Computed values

chalcopyrite Ga0.5Al0.5P, interstitial aluminum diffusion, ion charge: 3, path: the easiest that leads in all three directions by r2SCAN on a learned potential's paths -> energy barrier for 3D migration 1.33 eV